| crystal | space group | case | functional | remark | result |
|---|---|---|---|---|---|
| C$_{10}$H$_{12}$FNO$_{3}$ | P2$_{1}$ | - | r2SCAN+rVV10 | - | H–O nearest-neighbor distance 0.99 angstrom; H–N nearest-neighbor distance 1.02 angstrom; C–H nearest-neighbor distance 1.08 angstrom; C–O nearest-neighbor distance 1.26 angstrom; C–F nearest-neighbor distance 1.35 angstrom; C–C nearest-neighbor distance 1.38 angstrom |
| Rb$_{2}$F$_{13}$ | P$\bar{1}$ | - | DFT-r2SCAN | - | energy above the ground-state hull 25 meV atom⁻¹; atomization energy per atom 1.69 eV atom⁻¹; ρ 2.91 g cm⁻³ |
| Ta$_{2}$VO$_{6}$ | C2/m | - | r2SCAN+U | - | elastic constant C$_{44}$ 48.9 GPa; elastic constant C$_{55}$ 90.6 GPa; elastic constant C$_{66}$ 53.6 GPa; elastic constant C$_{15}$ 30.0 GPa; elastic constant C$_{25}$ -2.9 GPa; elastic constant C$_{35}$ -0.6 GPa |
| BaInNpBr$_{6}$ | P$\bar{3}$1c | - | r2SCAN+U | - | average Bader charge of Ba 1.59 e; average Bader charge of In 0.79 e; average Bader charge of Np 2.00 e; average Bader charge of Br -0.73 e |
| Zn2SiO4 | I-42d | (101) surface, ending in half a plane of Zn over Zn and O, from the bulk band edges | DFT-r2SCAN | - | surface electron affinity 3.38 eV |
| Ag$_{2}$PdSnF$_{8}$ | P$\bar{1}$ | (1 1 0)-oriented surface, F termination above F and F | DFT-r2SCAN | - | shift of the outer F atoms toward the vacuum, relative to the slab midplane -0.05 angstrom |
| CdGaSbS | R3m | Sb vacancy, in the growth that favours it most | r2SCAN+rVV10 with HSE06 band edges | further charges may be stable | defect formation energy at mid-gap 2.40 eV |
| Sr3SiO5 | P4/ncc | holes | HSE06 + SOC | - | (PF/τ)_max (300 K) 46 ×10¹⁰ W/(m K² s); (PF/τ)_max (600 K) 67 ×10¹⁰ W/(m K² s); (PF/τ)_max (900 K) 74 ×10¹⁰ W/(m K² s) |
| orthorhombic bismuth vanadate | - | point defect Bi$_{i}$, in the growth that favours it most | r2SCAN with HSE06 band edges | - | E$_{form}$ at the VBM (q = +5) -7.07 eV; E$_{form}$ at the VBM (q = +4) -5.82 eV; E$_{form}$ at the VBM (q = +3) -5.04 eV; E$_{form}$ at the VBM (q = +2) -1.74 eV; E$_{form}$ at the VBM (q = 0) 3.15 eV |
| Ca$_{2}$MgCdAs$_{2}$Cl$_{2}$ | P3m1 | - | DFT-r2SCAN | - | shear modulus 12 GPa; Young's modulus of elasticity 30 GPa |
| bismuth telluride (0001) covered by Pm(0001) | - | - | r2SCAN+rVV10 | - | minimum distance across the interface d$_{min}$ 2.92 angstrom |
| θ-Al2O3 | C2/m | Ti on Al's site, site 4i at 0.34 0 0.18 | r2SCAN with HSE06 band edges | - | N$_{unpaired}$ (q = +1) 0.00; N$_{unpaired}$ (q = 0) 1; N$_{unpaired}$ (q = -1) 2 |